DFT results

Crystal, Space group, Theory, Result
Y3AgIn2, No. 164, r2SCAN meta-GGA, energy above hull 13 meV/atom; cohesive energy 3.86 eV/atom; states at Fermi level 0.62 per eV per atom; unenhanced Sommerfeld coefficient 8.82 mJ/(mol K²); density 6.48 g/cm³
BaSrCuGe2Si, No. 69, r2SCAN meta-GGA, energy above hull 6 meV/atom; cohesive energy 3.94 eV/atom; states at Fermi level 0.16 per eV per atom; unenhanced Sommerfeld coefficient 2.28 mJ/(mol K²); density 5.14 g/cm³
CaBe5N4, I-4, "a learned potential, harmonic, on a structure that the potential relaxed and DFT didn't", ratio of the lowest phonon gap's upper edge to its lower (1 if there is no gap) by a learned potential 1; zero-point energy by a learned potential 106.2 meV per atom; vibrational entropy at 298 K by a learned potential 91 J/(mol K)
VSn, No. 139, PBEsol+DMFT, electronic heat capacity coefficient γ 5.574 mJ/(mol K²)